| Compound | Symmetry | Functional | Remark | Result |
|---|---|---|---|---|
| tetragonal Ti5Fe4Al7 | P4mm | PBE | - | magnetic moment 0.43 μB per formula unit |
| Fe3AsO6 | R3 | r2SCAN+U | - | magnetic moment 0.00 μB/formula unit |
| tetragonal Ba6Co5NbO17 | P-42m | r2SCAN+U | - | total magnetic moment 0.00 μB per formula unit |
| hexagonal Co3Rh | P-6m2 | WC | - | net magnetic moment 5.54 μB per formula unit |
| rhombohedral BeZr6I12 | R-3 | r2SCAN+rVV10 | - | magnetic moment 0.00 μB/formula unit |
| tetragonal BaPd2Ge2 | I4/mmm | r2SCAN+rVV10 | - | total moment μ_tot 0.00 μB per formula unit |
| trigonal Ge2VSbTe5 | P3m1 | SCAN | another spin order may be lower | total magnetic moment 2.16 μB per formula unit |
| monoclinic GaBO2Te | C2 | r²SCAN | - | net magnetic moment 0.00 μB per formula unit |
| orthorhombic CoPd5 | Amm2 | PBEsol | another spin order may be lower | magnetic moment 3.89 μB/formula unit |
| monoclinic Pt2SnSi | P21/m | PBEsol | - | magnetic moment per formula unit 0.00 μB |
| TiMnGa2 | Cmmm | AM05 | another spin order may be lower | net magnetic moment 2.20 μB/formula unit |
| Eu2MgZnAl6 | C222 | HSE06 | another spin order may be lower | magnetic moment 14.12 μB per formula unit |